DFT results

Within PBEsol+D3(BJ), Na3Li2I5 (space group Imm2, #44) (remark: doubtful) is found to have a directional harmonic mean hole mass ⟨1/mh*⟩⁻¹ of 0.904 m₀.
Within r2SCAN+rVV10, K2TlPaS4 (space group P2/m, #10) is found to have a me* along b of 3.6 m₀.